{"formula": "NiPd4Cu4", "sg": "I4/mmm", "xc": "r2SCAN", "convex hull distance ΔE_hull [meV per atom]": 44, "cohesive energy (E_coh) [eV per atom]": 4.14, "DOS at the Fermi level [per eV per atom]": 0.42, "unenhanced Sommerfeld coefficient γ [mJ/(mol K²)]": 8.91, "mass density [g/cm3]": 10.46}
{"formula": "Ca3MgRh8", "sg": "R3m", "xc": "r2SCAN", "convex hull distance ΔE_hull [meV per atom]": 30, "cohesive energy (E_coh) [eV per atom]": 4.68, "DOS at the Fermi level [per eV per atom]": 1.06, "unenhanced Sommerfeld coefficient γ [mJ/(mol K²)]": 30.1, "mass density [g/cm3]": 7.81}
{"formula": "ordered Sr0.5Ca0.5Pd5", "sg": "Pmmm", "xc": "r2SCAN", "convex hull distance ΔE_hull [meV per atom]": 7, "cohesive energy (E_coh) [eV per atom]": 4.12, "DOS at the Fermi level [per eV per atom]": 0.88, "unenhanced Sommerfeld coefficient γ [mJ/(mol K²)]": 12.42, "mass density [g/cm3]": 9.05}
{"formula": "Ni14RhGe", "sg": "Amm2", "xc": "r2SCAN", "convex hull distance ΔE_hull [meV per atom]": 52, "cohesive energy (E_coh) [eV per atom]": 4.68, "DOS at the Fermi level [per eV per atom]": 1.09, "unenhanced Sommerfeld coefficient γ [mJ/(mol K²)]": 41.0, "mass density [g/cm3]": 9.44}